1. Ag5Hg4P8Cl5 (C2/m): r2SCAN ΔH_f -0.38 eV atom⁻¹